PBEsol predicts that TlBi2O4F (C2/m, no. 12) has a unit cell volume of 231.2 Å³ and a number of atoms in the cell of 16. r2SCAN+rVV10 gives In2SrS4 (Fddd, no. 70) a unit cell volume (Z = 32) of 5761 Å³.